MoCu2Te4 (I-42m, tetragonal)
functional: an independent-particle absorption spectrum (r²SCAN+rVV10, shifted to HSE06's gap)
photovoltaic efficiency limit for an absorber thickness of 100 nm: 15.9 %
birefringence Δn at 589 nm: 0.122
refractive index at a wavelength of 589 nm: 4.04
theoretical optical absorption edge minus bandgap: 0.24 eV